compound; space group; case; method; electronic heat capacity coefficient γ [mJ/(mol K²)]
ordered Sc2Hf0.5Ti0.5In3; I4/mmm; +2.25% equibiaxial strain in (001); PBEsol+DMFT; 16.908
Ni6Ag2Sn4BiSb; P1; -; PBEsol+DMFT; 19.04